NbMo2Se2S4 in R3m by hybrid DFT (HSE06) => calculated band-gap energy 0.3 eV
InAgK2Sb2 in Ibam, #72 by r2SCAN+rVV10 => volumetric mass density 4.87 g/cm3, cohesion energy 2.64 eV per atom, DOS(E_F) 0.051 per eV per atom
Lu5Ga3 in P63/mcm by DFT (r2SCAN) => interband contribution to ε_2 at 0.5 eV 57, interband contribution to ε_2 at 0.75 eV 45, interband contribution to ε_2 at 1 eV 27, interband contribution to ε_2 at 1.25 eV 24, interband contribution to ε_2 at 1.5 eV 22, interband contribution to ε_2 at 2 eV 17
Hf6FeCo5 in Immm by r2SCAN with spin–orbit coupling => m_orb(Fe) for M ∥ a 0.021 μ_B, Fe orbital magnetic moment (spin quantization axis along c) 0.021 μ_B
Ba3GeO5 in P4/ncc, #130 by DFT (r2SCAN) => Fröhlich polaron constant α of conduction electrons 2.60, conduction-band polaron binding energy 124 meV, polaron mass for electrons 0.74 m₀, Fröhlich α (holes) 6.54, average LO phonon energy 46 meV
BiCuVO6 in P-31m by r2SCAN+rVV10 (remark: the magnetic order is undecided) => largest local moment 0.59 μ_B, J_s 0.11 T, magnitude of the spin polarisation of the Fermi-level density of states 75 %, FM stabilisation energy against the most favourable competing order 3 meV per magnetic atom
AgHgF5 in C2/m, on the lattice of CuHgF5 by optB86b-vdW => mean density of states in a window of roughly ±0.2 eV centred on E_F 0.515 states/eV per atom
GaPd5Si in P4/mmm, #123 by DFT (r2SCAN) => ω_p 5.25 eV, rms electron group velocity at E_F 7.42 ×10⁵ m/s, ρ_0 × λ 14.0 ×10⁻¹⁶ Ω m², minimum unscreened plasma frequency 5.07 eV, highest plasma frequency ω_p in any direction 5.60 eV, ρλ product along the best axis 11.7 ×10⁻¹⁶ Ω m²
SnInAg5 in C2/c, #15 by DFT (r2SCAN) => ρ × λ (worst axis) 18.3 ×10⁻¹⁶ Ω m²
Al-doped Ti5Si3(10-11)/Si(001) interface (Al on Si site), 1.69×10¹⁴ cm⁻² by DFT (r2SCAN) (remark: another sort of site lies lower; a nearly equal site gives another shift; the contact is strongly strained; the reference site may not be converged; an idealized interface; this method failed its lab check) => segregation energy from bulk Si -1.30 eV, E_seg (relative to bulk Ti5Si3) -1.72 eV, dopant energy difference (Ti5Si3 interior minus Si interior) 0.42 eV
La2AsTe in P4/mmm, #123 by DFT (PBEsol) => mean density of states in a window of roughly ±0.2 eV centred on E_F 0.407 states/eV per atom, ⟨v_F⟩ 6.569 10⁵ m/s, G_H 35.80 GPa, polycrystalline Young's modulus (Hill) 91.32 GPa, elastic stiffness constant C11 114.1 GPa, elastic stiffness constant C12 73.37 GPa
Zr (10-10)/CaCN2 (01-12) contact by r2SCAN+rVV10 with HSE06 band edges (remark: this method failed a lab check: a barrier's change between two metals on one substrate) => barrier height Φ_Bn 1.56 eV, barrier height Φ_Bp 3.29 eV
Mg4RhPtSn2 in P-6m2 by DFT (r2SCAN) => 5p orbital population per Sn atom (occupied states) 3.5, occupied Sn 5p band centre relative to E_F -3.26 eV
Zr2S in Pnnm, #58, temperature: 600 K by DFT (r2SCAN) (remark: metallic, and in good metals electrons carry most of the heat; by PBEsol, their part is 6.1 W/(m K) at 300 K; the lattice part leaves out scattering by electrons, so may be too high) => lattice component of thermal conductivity (κ_l) 3.8 W m⁻¹ K⁻¹, lattice contribution to thermal conductivity in the isotopically pure limit 3.9 W m⁻¹ K⁻¹, lattice thermal conductivity at a grain size of 100 nm 2.8 W m⁻¹ K⁻¹, phonon thermal diffusivity D_ph 1.8 mm²/s, constant-volume volumetric heat capacity ρc_v 2.17 MJ/(m³ K), anharmonic phonon linewidth as a percentage of phonon frequency (weighted by heat capacity) 1.5
Ga3In2As3S3 in Pmm2, #25, CB electrons by HSE06 with spin–orbit coupling => 600 K Seebeck coefficient when doped to 1e+18 carriers per cubic centimeter -333 μV/K, 600 K Seebeck coefficient when doped to 1e+19 carriers per cubic centimeter -155 μV/K, 600 K Seebeck coefficient when doped to 1e+20 carriers per cubic centimeter -65 μV/K
In2Ir4EuGe4 in I-42m, #121, temperature: 300, mass of: Eu, mass: 24.0 by Boltzmann equation in r2SCAN, with Eu's mass set to 24 => mean relative phonon linewidth at 300 K (BTE, r2SCAN, one element's mass changed) 2.00 %, off-diagonal share of the phonon thermal conductivity at 300 K from r2SCAN Boltzmann transport with one atomic species assigned a different mass 4.00 %, relative weight of four-phonon processes in the scattering of heat-conducting phonons at 300 K after changing the mass of one atomic species (r2SCAN Boltzmann transport) 3.0 %, phonon MFP at 50% κ_L accumulation at 300 K from the r2SCAN BTE with the atomic mass of one element modified 64.1 nm